r2SCAN+rVV10 gives PmBr2F in R3m an electron mass m* in the basal (ab) plane of 0.69 m_e and an electron effective mass m_e* along the c direction of 3.2 m_e.
DFT-r2SCAN predicts that RhGeTe in Pbca has an electron effective mass m_e* along the a direction of 0.31 m_e, a conduction-band effective mass along b of 0.68 m_e and an electron effective mass m_e* along the c direction of 1.1 m_e.
r2SCAN+rVV10 gives KCs3OBr2 in Immm an electron effective mass m_e* along the a direction of 0.39 m_e, a conduction-band effective mass along b of 0.39 m_e and an electron effective mass m_e* along the c direction of 0.48 m_e.
r2SCAN+rVV10 predicts that LiH2I in Cmcm has an electron effective mass m_e* along the a direction of 0.33 m_e, an electron effective mass m_e* along the c direction of 0.72 m_e and a conduction-band effective mass along b of 1.5 m_e.
r2SCAN+rVV10 gives KRe2O4F7 in P2/c a conduction-band effective mass along b of 3.6 m_e, an electron effective mass in a direction tilted 3 degrees from the a axis of 5.4 m_e and an electron effective mass at 3° from the normal to the ab plane of 48 m_e.
DFT-r2SCAN gives Al4Bi2BaO12 in I4/m an electron mass m* in the basal (ab) plane of 0.58 m_e and an electron effective mass m_e* along the c direction of 0.53 m_e.
r2SCAN+rVV10 predicts that Sn2UNaS6 in R3 has an electron mass m* in the basal (ab) plane of 2.0 m_e and an electron effective mass m_e* along the c direction of 2.5 m_e.
DFT-r2SCAN predicts that Na2Ba2B10O19H2 in C2 has a conduction-band effective mass along b of 0.56 m_e, a m_e* (9° from [101]) of 0.68 m_e and a m_e* (3° from [10−1]) of 0.78 m_e.
r2SCAN+rVV10 gives LaBaO2I in P21/m an effective mass m_n* for electrons 2° away from the c axis of 0.37 m_e, a conduction-band effective mass along b of 0.44 m_e and an electron eff. mass (2° off the (100) normal) of 0.65 m_e.
r2SCAN+rVV10 predicts that ZnH6S4O16 in P21/c has an electron effective mass in a direction tilted 16 degrees from the a axis of 0.57 m_e, a conduction-band effective mass along b of 0.60 m_e and an electron effective mass at 16° from the normal to the ab plane of 0.63 m_e.
r2SCAN+rVV10 predicts that AlCdCl4 in P-1 has a m_e* (8° from [01−1]) of 0.62 m_e, an electron eff. mass (8° off the (100) normal) of 1.0 m_e and a m_e* (22° from [011]) of 1.1 m_e.
DFT-r2SCAN predicts that TlYS2O8 in C2/m has a conduction-band effective mass along b of 0.58 m_e, a m_e* (19° from [101]) of 0.70 m_e and a m_e* (15° from [10−1]) of 1.1 m_e.
DFT-r2SCAN gives PbNa6O5 in I4mm an electron mass m* in the basal (ab) plane of 0.38 m_e and an electron effective mass m_e* along the c direction of 0.39 m_e.
r2SCAN+U predicts that MnCa2SbO6 in P21/m has a conduction-band effective mass along b of 0.51 m_e and an electron effective mass m_e* along the c direction of 4.7 m_e.
r2SCAN+U gives Ni5Na3O10 in P-1 a m_e* (22° from [1−1−1]) of 1.4 m_e, a m_e* (24° from [111]) of 3.4 m_e and a m_e* (16° from [01−1]) of 5.8 m_e.
r2SCAN+rVV10 gives C10H24N2NiO6 in C2 a conduction-band effective mass along b of 13 m_e.